Task: estimate the r2SCAN+rVV10 result for Tl5USe4 (C2/m, #12).
Answer: ΔE_f -0.73 eV per atom

Task: estimate the PBEsol+D3(BJ) result for Hg7Ag2 (P-31m) (remark: doubtful: it includes the strain energy of another functional's geometry).
Answer: ΔE_f 0.09 eV per atom

Q: What does r2SCAN give for K2ZnP4O12 (Cc, #9)?
A: The ΔE_f is -2.35 eV per atom.

Task: estimate the r2SCAN+rVV10 result for RbSi3As3 (Pbam, #55).
Answer: ΔE_f -0.33 eV per atom

Task: estimate the r2SCAN result for CePdCd (P-62m).
Answer: ΔE_f -0.66 eV per atom

Q: What does r2SCAN+rVV10 give for Ag3CuI4 (I-42m)?
A: The ΔE_f is -0.22 eV per atom.

Q: What does PBEsol give for Nb3Ag2 (I4/mmm, #139)?
A: The ΔE_f is 0.08 eV per atom.

Task: estimate the r2SCAN result for Eu3Os2O10 (C2/m, #12).
Answer: ΔE_f -2.21 eV per atom